With PBEsol, we obtain for VAl2 in P6/mmm a frequency of the lowest Γ-point optical mode (negative values denote imaginary frequencies) of -37.55 cm^-1.

Calculations on Sn3Ge2Pb7 in Cm with PBEsol yield a frequency of the lowest Γ-point optical mode (negative values denote imaginary frequencies) of 11.22 cm^-1.

Calculations on GaAl2PSb2 in P3m1 (+1.2% isotropic strain within the (0001) plane) with r2SCAN yield a frequency of the lowest Γ-point optical mode (negative values denote imaginary frequencies) of 49.80 cm^-1, a Tr(κL)/3 at room temperature of 18.69 W/mK, a κL (⊥ c, 300 K) of 18.78 W/mK, a lattice thermal conductivity parallel to c (300 K) of 18.51 W/mK and an isotopically pure lattice thermal conductivity κ_pure at room temperature, averaged over x, y and z of 19.07 W/mK.

With HSE06, we obtain for CdHg2ZnTe4 in P-4m2 (-1% isotropic strain within the (110) plane) a frequency of the lowest Γ-point optical mode (negative values denote imaginary frequencies) of 25.10 cm^-1.

With r2SCAN, we obtain for K2PtS2 in Immm (+2% isotropic strain within the (010) plane) a frequency of the lowest Γ-point optical mode (negative values denote imaginary frequencies) of 86.66 cm^-1, an average high-frequency dielectric constant of 5.013 and a long-wavelength index of refraction (isotropic average) of 2.239.

With MACE-MPA-0+D3(BJ) (machine-learned potential), we obtain for BaPbI in R-3m a frequency of the lowest Γ-point optical mode (negative values denote imaginary frequencies) of 35.38 cm^-1.

With PET-OMat-S (machine-learned potential), we obtain for Cs2TeCl2Br4 in I4/mmm (in the Rb2TeCl2Br4 lattice) a frequency of the lowest Γ-point optical mode (negative values denote imaginary frequencies) of 19.72 cm^-1.

Calculations on InAlN2 in P3m1 with PBEsol yield a frequency of the lowest Γ-point optical mode (negative values denote imaginary frequencies) of 142.6 cm^-1, a Tr(κL)/3 at room temperature of 86.41 W/mK, a κL (⊥ c, 300 K) of 94.49 W/mK, a lattice thermal conductivity parallel to c (300 K) of 70.24 W/mK and an isotopically pure lattice thermal conductivity κ_pure at room temperature, averaged over x, y and z of 87.28 W/mK.

Calculations on In2Al5As4Bi3 in R3m (ε = +1.6% along [1-100], all other strain components zero) with r2SCAN yield a frequency of the lowest Γ-point optical mode (negative values denote imaginary frequencies) of 19.06 cm^-1.

With optB86b-vdW, we obtain for NbAu2 in P6/mmm (under 8 GPa pressure) a frequency of the lowest Γ-point optical mode (negative values denote imaginary frequencies) of 55.54 cm^-1.

Calculations on Be2Cd2SeTe3 in Amm2 with r2SCAN yield a frequency of the lowest Γ-point optical mode (negative values denote imaginary frequencies) of 37.59 cm^-1, an average high-frequency dielectric constant of 7.083 and a long-wavelength index of refraction (isotropic average) of 2.661.

With PBEsol, we obtain for CsCdInBr2Cl4 in C2 a frequency of the lowest Γ-point optical mode (negative values denote imaginary frequencies) of 36.41 cm^-1, an average high-frequency dielectric constant of 2.962 and a long-wavelength index of refraction (isotropic average) of 1.721.

Calculations on Zr3Pt3Ge2C in I-4m2 with PET-OMAD-S (machine-learned potential) yield a frequency of the lowest Γ-point optical mode (negative values denote imaginary frequencies) of 35.22 cm^-1.

With BLYP, we obtain for BaZrN2 in P4/nmm (at 4 GPa) a frequency of the lowest Γ-point optical mode (negative values denote imaginary frequencies) of 77.45 cm^-1.

Calculations on Ba2Bi3 in Immm with PBEsol yield a frequency of the lowest Γ-point optical mode (negative values denote imaginary frequencies) of 36.58 cm^-1.

Calculations on Cu2HgSnSe3Te in Cm (-1.5% isotropic strain within the (010) plane) with r2SCAN yield a frequency of the lowest Γ-point optical mode (negative values denote imaginary frequencies) of 31.69 cm^-1.